Simulation summary

compound & space group & method & result \\
\hline
Cs₂MgPbSe₄ & I-42m & r²SCAN+SOC & cell volume V 545.5 Å³; number of formula units Z 2; volume per atom 34.09 Å³ \\
BaFe₂O₆Sn & R32 & GGA-PBEsol & cell volume (hexagonal axes) 338.6 Å³; number of formula units Z 3 \\